crystal	symmetry	theory	result
Sr2Hf2ZrO8	C2/m	DFT (r2SCAN)	volume of the conventional unit cell 395.4 Å³; number of atoms in the cell 26
CaCdZn2S4	Amm2	DFT-PBEsol	volume of the conventional unit cell (Z = 2) 367.5 Å³
AlSF	P-1	HSE06+D3(BJ)	volume of the conventional unit cell (Z = 2) 97.81 Å³
Ti3C2	R-3c	DFT (r2SCAN)	volume of the conventional unit cell (hexagonal axes, 30 atoms) 358.5 Å³; volume per atom 11.95 Å³
CsLiMoO4	I-4	PET-MAD-S 1.6 (machine-learned potential)	volume of the conventional unit cell (14 atoms) 284.5 Å³; volume per atom 20.32 Å³
Li2ZnSi	P6_3/mmc	DFT (r2SCAN)	volume of the conventional unit cell (Z = 2) 124.6 Å³
Ge8SSe3Te4	R-3m	GAM	volume of the conventional unit cell (hexagonal axes) 1295 Å³; number of formula units Z 3
Ca3BSbO3	P63/mmc	DFT (LDA)	volume of the conventional unit cell 278.0 Å³; number of atoms in the cell 16; volume per atom 17.38 Å³
ZrSiO4	P4/mmm	PBE+D3(BJ)-ATM	volume of the conventional unit cell 57.59 Å³; number of formula units Z 1
HfVW2Si4	Pmm2	PET-OMat-S (machine-learned potential)	volume of the conventional unit cell (Z = 1) 122.7 Å³; volume per atom 15.33 Å³
RbCa(NH2)3	C2/c	DFT (r2SCAN)	volume of the conventional unit cell 517.0 Å³; number of formula units Z 4
Sc5Rh2Ga5	Immm	DFT (r2SCAN)	volume of the conventional unit cell (24 atoms) 431.5 Å³; volume per atom 17.98 Å³
Zr3N2	Immm	DFT (r2SCAN)	volume of the conventional unit cell 146.6 Å³; number of atoms in the cell 10
Sr2YbAmO6	P2_1/c	DFT (r2SCAN)	volume of the conventional unit cell (20 atoms) 296.4 Å³; volume per atom 14.82 Å³
Ru2Si3	I4/mmm	MACE-MPA-0 (machine-learned potential)	volume of the conventional unit cell (Z = 2) 127.7 Å³; volume per atom 12.77 Å³
CdAg	Pm-3m	DFT-PBEsol	volume of the conventional unit cell (Z = 1) 36.16 Å³